{"formula": "amorphous Si16Ga10Se59.9S14.1", "xc": "a learned potential", "dens. [g/cm^3]": 3.470, "atom density [atoms/nm³]": 33.007, "average number of nearest neighbors per atom": 2.559}
{"formula": "Ga4InAsN3Sb", "sg": "Cm", "xc": "PET-OMAD-S (machine-learned potential)", "enthalpy of formation [eV per atom]": -0.1}
{"formula": "ThS3", "sg": "Cmcm", "xc": "r2SCAN + spin-orbit coupling", "SOC-induced valence-band spin splitting [meV]": 0.00, "coefficient α of the SOC-induced valence-band spin splitting [eV Å]": 0.00, "spin-orbit-induced spin splitting in the conduction band [meV]": 0.00, "conduction-band spin-splitting constant α [eV Å]": 0.00}
{"formula": "Pb3InZr5", "sg": "P63/mcm", "xc": "r2SCAN", "crystallographic density Dx [g/cm^3]": 9.59, "decomposition energy (negative if stable) [meV per atom]": -17, "cohesive energy of the solid [eV per atom]": 4.78, "density of states at the Fermi energy [per eV per atom]": 0.58}
{"formula": "BiSbS", "sg": "Pmmn", "xc": "r2SCAN+rVV10", "mean atomic volume [Å³/atom]": 28}
{"formula": "Hf3Sr5F22", "sg": "P21212", "xc": "r2SCAN", "energy above the hull (EAH) [meV per atom]": 0.0, "cohesive energy of the solid [eV per atom]": 5.79, "crystallographic density Dx [g/cm^3]": 5.75, "energy of formation including the spin-orbit interaction [eV per atom]": -4.204}
{"formula": "GaAs(110)/YGa interface", "xc": "r2SCAN", "interfacial energy γ [J/m²]": -0.56}
{"formula": "TlTiWO5F", "sg": "Ima2", "xc": "r2SCAN", "energy separation between the two highest valence bands [eV]": 0.00}